## Co5RuNi6Cu3 in P31m
HSE06 results
remark: doubtful
cell volume V (Z = 1): 180.2 Å³

## CsYSTe in R3m
PET-OMat-S (machine-learned potential) results
cell volume V (hexagonal axes): 412.2 Å³
number of atoms in the cell: 12

## D023 titanium trialuminide
r²SCAN results
cell volume V: 248.8 Å³
number of atoms in the cell: 16

## MgSb8 in R-3
r2SCAN+rVV10 results
cell volume V (hexagonal axes): 771.7 Å³
number of atoms in the cell: 27
volume per atom: 28.58 Å³